First-principles data

Task: estimate the r2SCAN result for LaMg10Zn2 (Fmmm).
Answer: energy above the hull (EAH) 7 meV per atom, cohesive energy 1.96 eV atom⁻¹, N(E_F) 0.34 per eV per atom, bare linear specific-heat coefficient γ_b 10.5 mJ/(mol K²) and mass per unit volume 2.95 g/cm^3

Task: estimate the r2SCAN result for TiMoAs4 (Cm, No. 8).
Answer: energy above the hull (EAH) 0.0 meV per atom, cohesive energy 4.14 eV atom⁻¹, N(E_F) 0.06 per eV per atom, bare linear specific-heat coefficient γ_b 0.78 mJ/(mol K²) and mass per unit volume 7.11 g/cm^3

Task: estimate the r2SCAN result for Pd4PtAg (Fddd, No. 70).
Answer: energy above the hull (EAH) 20 meV per atom, cohesive energy 4.18 eV atom⁻¹, N(E_F) 0.98 per eV per atom, bare linear specific-heat coefficient γ_b 13.92 mJ/(mol K²), mass per unit volume 13.15 g/cm^3 and ΔE_f with SOC -0.029 eV atom⁻¹

Task: estimate the r2SCAN+rVV10 result for CaZrSb (P4/nmm).
Answer: energy above the hull (EAH) 21 meV per atom, cohesive energy 4.59 eV atom⁻¹, N(E_F) 0.27 per eV per atom, bare linear specific-heat coefficient γ_b 1.89 mJ/(mol K²), mass per unit volume 5.29 g/cm^3 and ΔE_f with SOC -0.926 eV atom⁻¹

Task: estimate the r2SCAN result for Sc2Ni6Si (C2/m, No. 12).
Answer: energy above the hull (EAH) 37 meV per atom, cohesive energy 5.04 eV atom⁻¹, N(E_F) 0.48 per eV per atom, bare linear specific-heat coefficient γ_b 10.26 mJ/(mol K²) and mass per unit volume 6.75 g/cm^3

Task: estimate the r2SCAN result for PdPt2As (Cmcm, No. 63).
Answer: energy above the hull (EAH) 58 meV per atom, cohesive energy 4.80 eV atom⁻¹, N(E_F) 0.33 per eV per atom, bare linear specific-heat coefficient γ_b 3.12 mJ/(mol K²), mass per unit volume 14.77 g/cm^3 and ΔE_f with SOC -0.190 eV atom⁻¹

Task: estimate the r2SCAN result for Y3Sc2 (R-3m, No. 166).
Answer: energy above the hull (EAH) 88 meV per atom, cohesive energy 3.99 eV atom⁻¹, N(E_F) 1.12 per eV per atom, bare linear specific-heat coefficient γ_b 13.25 mJ/(mol K²) and mass per unit volume 3.92 g/cm^3

Task: estimate the r2SCAN result for Ba3Pt4In2 (C2/m, No. 12).
Answer: energy above the hull (EAH) 55 meV per atom, cohesive energy 4.54 eV atom⁻¹, N(E_F) 0.34 per eV per atom, bare linear specific-heat coefficient γ_b 7.20 mJ/(mol K²), mass per unit volume 9.82 g/cm^3 and ΔE_f with SOC -0.757 eV atom⁻¹

Q: What does r2SCAN give for LaMg2PtAu (I4mm, No. 107)?
A: The energy above the hull (EAH) is 1 meV per atom, the cohesive energy is 4.13 eV atom⁻¹, the N(E_F) is 0.57 per eV per atom, the bare linear specific-heat coefficient γ_b is 6.70 mJ/(mol K²), the mass per unit volume is 8.75 g/cm^3 and the ΔE_f with SOC is -0.835 eV atom⁻¹.

Q: What does r2SCAN give for Eu3Rh4Pb13 (Pm-3n, No. 223)?
A: The energy above the hull (EAH) is 0.0 meV per atom, the cohesive energy is 3.63 eV atom⁻¹, the N(E_F) is 0.57 per eV per atom, the bare linear specific-heat coefficient γ_b is 26.8 mJ/(mol K²), the mass per unit volume is 11.4 g/cm^3 and the ΔE_f with SOC is -0.382 eV atom⁻¹.

Q: What does r2SCAN give for Y2HfPt4Ga3 (P-4m2, No. 115)?
A: The energy above the hull (EAH) is 93 meV per atom, the cohesive energy is 5.64 eV atom⁻¹, the N(E_F) is 0.63 per eV per atom, the bare linear specific-heat coefficient γ_b is 14.8 mJ/(mol K²), the mass per unit volume is 11.79 g/cm^3 and the ΔE_f with SOC is -1.050 eV atom⁻¹.

Q: What does r2SCAN give for Ti3Ni3PdAs4 (Pm)?
A: The energy above the hull (EAH) is 9 meV per atom, the cohesive energy is 4.71 eV atom⁻¹, the N(E_F) is 0.17 per eV per atom, the bare linear specific-heat coefficient γ_b is 4.4 mJ/(mol K²) and the mass per unit volume is 7.25 g/cm^3.

Task: estimate the r2SCAN result for MoFeAl (I4mm, No. 107).
Answer: energy above the hull (EAH) 128 meV per atom, cohesive energy 4.75 eV atom⁻¹, N(E_F) 0.45 per eV per atom, bare linear specific-heat coefficient γ_b 3.15 mJ/(mol K²) and mass per unit volume 7.35 g/cm^3

Q: What does r2SCAN give for Pt2Cu5 (C2/m, No. 12)?
A: The energy above the hull (EAH) is 35 meV per atom, the cohesive energy is 4.53 eV atom⁻¹, the N(E_F) is 0.31 per eV per atom, the bare linear specific-heat coefficient γ_b is 5.11 mJ/(mol K²), the mass per unit volume is 13.26 g/cm^3 and the ΔE_f with SOC is -0.118 eV atom⁻¹.

Q: What does r2SCAN give for YAuSb (P6_3/mmc, No. 194)?
A: The energy above the hull (EAH) is 12 meV per atom, the cohesive energy is 4.35 eV atom⁻¹, the N(E_F) is 0.04 per eV per atom, the bare linear specific-heat coefficient γ_b is 0.27 mJ/(mol K²), the mass per unit volume is 9.17 g/cm^3 and the ΔE_f with SOC is -0.998 eV atom⁻¹.

Task: estimate the r2SCAN result for TiCu6Zn (C2/m, No. 12).
Answer: energy above the hull (EAH) 18 meV per atom, cohesive energy 3.77 eV atom⁻¹, N(E_F) 0.34 per eV per atom, bare linear specific-heat coefficient γ_b 6.48 mJ/(mol K²) and mass per unit volume 8.37 g/cm^3

Q: What does r2SCAN give for La2Ir2Al3 (C2/m, No. 12)?
A: The energy above the hull (EAH) is 15 meV per atom, the cohesive energy is 5.56 eV atom⁻¹, the N(E_F) is 0.50 per eV per atom, the bare linear specific-heat coefficient γ_b is 8.19 mJ/(mol K²), the mass per unit volume is 8.42 g/cm^3 and the ΔE_f with SOC is -0.858 eV atom⁻¹.

Task: estimate the r2SCAN result for Zr2TaPd9 (P4/mmm).
Answer: energy above the hull (EAH) 86 meV per atom, cohesive energy 5.33 eV atom⁻¹, N(E_F) 0.65 per eV per atom, bare linear specific-heat coefficient γ_b 18.2 mJ/(mol K²), mass per unit volume 11.61 g/cm^3 and ΔE_f with SOC -0.640 eV atom⁻¹

Task: estimate the r2SCAN result for Y2Co17C (C2/m, No. 12).
Answer: energy above the hull (EAH) 54 meV per atom, cohesive energy 4.85 eV atom⁻¹, N(E_F) 0.78 per eV per atom, bare linear specific-heat coefficient γ_b 36.6 mJ/(mol K²) and mass per unit volume 8.09 g/cm^3

Q: What does r2SCAN give for Ni14ZnSn (P4/mmm, No. 123)?
A: The energy above the hull (EAH) is 36 meV per atom, the cohesive energy is 4.40 eV atom⁻¹, the N(E_F) is 1.06 per eV per atom, the bare linear specific-heat coefficient γ_b is 40.2 mJ/(mol K²), the mass per unit volume is 9.32 g/cm^3 and the ΔE_f with SOC is -0.029 eV atom⁻¹.

Q: What does r2SCAN give for Mn2NiN (P6_3/mmc, No. 194)?
A: The energy above the hull (EAH) is 127 meV per atom, the cohesive energy is 4.30 eV atom⁻¹, the N(E_F) is 0.49 per eV per atom, the bare linear specific-heat coefficient γ_b is 4.64 mJ/(mol K²) and the mass per unit volume is 7.01 g/cm^3.

Q: What does r2SCAN give for Nb4Ru5Zn (P4/mmm, No. 123)?
A: The energy above the hull (EAH) is 55 meV per atom, the cohesive energy is 6.16 eV atom⁻¹, the N(E_F) is 0.82 per eV per atom, the bare linear specific-heat coefficient γ_b is 19.2 mJ/(mol K²) and the mass per unit volume is 10.2 g/cm^3.

Task: estimate the r2SCAN+U result for Sr3Co2O6 (C2).
Answer: energy above the hull (EAH) 38 meV per atom, N(E_F) 0.07 per eV per atom, bare linear specific-heat coefficient γ_b 1.8 mJ/(mol K²) and mass per unit volume 5.38 g/cm^3

Q: What does r2SCAN give for La2Pd4Si3P (P4mm, No. 99)?
A: The energy above the hull (EAH) is 39 meV per atom, the cohesive energy is 5.17 eV atom⁻¹, the N(E_F) is 0.43 per eV per atom, the bare linear specific-heat coefficient γ_b is 10.2 mJ/(mol K²) and the mass per unit volume is 7.50 g/cm^3.

Task: estimate the r2SCAN result for NaMg(CO3)2 (R-3, No. 148).
Answer: energy above the hull (EAH) 68 meV per atom, cohesive energy 5.32 eV atom⁻¹, N(E_F) 0.42 per eV per atom, bare linear specific-heat coefficient γ_b 9.9 mJ/(mol K²) and mass per unit volume 2.58 g/cm^3

Q: What does r2SCAN give for Fr2NaAu2 (C2/c, No. 15)?
A: The energy above the hull (EAH) is 35 meV per atom, the N(E_F) is 0.38 per eV per atom, the bare linear specific-heat coefficient γ_b is 4.45 mJ/(mol K²), the mass per unit volume is 7.25 g/cm^3 and the ΔE_f with SOC is -0.228 eV atom⁻¹.

Task: estimate the r2SCAN result for RaCr5Se8 (C2/m, No. 12).
Answer: energy above the hull (EAH) 3 meV per atom, cohesive energy 3.82 eV atom⁻¹, N(E_F) 0.33 per eV per atom, bare linear specific-heat coefficient γ_b 10.8 mJ/(mol K²), mass per unit volume 6.03 g/cm^3 and ΔE_f with SOC -1.027 eV atom⁻¹

Q: What does r2SCAN give for η-Mo6Ni6C?
A: The energy above the hull (EAH) is 0.0 meV per atom, the cohesive energy is 5.41 eV atom⁻¹, the N(E_F) is 0.97 per eV per atom, the bare linear specific-heat coefficient γ_b is 29.8 mJ/(mol K²) and the mass per unit volume is 9.84 g/cm^3.

Task: estimate the r2SCAN result for Rh2AuSn (Fm-3m, No. 225).
Answer: energy above the hull (EAH) 38 meV per atom, cohesive energy 4.63 eV atom⁻¹, N(E_F) 0.31 per eV per atom, bare linear specific-heat coefficient γ_b 2.92 mJ/(mol K²), mass per unit volume 13.48 g/cm^3 and ΔE_f with SOC -0.246 eV atom⁻¹

Task: estimate the r2SCAN result for LaPdAgAu (R3m).
Answer: energy above the hull (EAH) 61 meV per atom, cohesive energy 4.19 eV atom⁻¹, N(E_F) 0.37 per eV per atom, bare linear specific-heat coefficient γ_b 3.48 mJ/(mol K²), mass per unit volume 10.24 g/cm^3 and ΔE_f with SOC -0.612 eV atom⁻¹

Q: What does r2SCAN give for CrFeB (P-62m, No. 189)?
A: The energy above the hull (EAH) is 135 meV per atom, the cohesive energy is 4.93 eV atom⁻¹, the N(E_F) is 0.50 per eV per atom, the bare linear specific-heat coefficient γ_b is 3.51 mJ/(mol K²) and the mass per unit volume is 7.21 g/cm^3.

Task: estimate the r2SCAN result for CuAu4Zn4 (I4/mmm).
Answer: energy above the hull (EAH) 39 meV per atom, cohesive energy 2.78 eV atom⁻¹, N(E_F) 0.27 per eV per atom, bare linear specific-heat coefficient γ_b 5.67 mJ/(mol K²), mass per unit volume 13.47 g/cm^3 and ΔE_f with SOC -0.177 eV atom⁻¹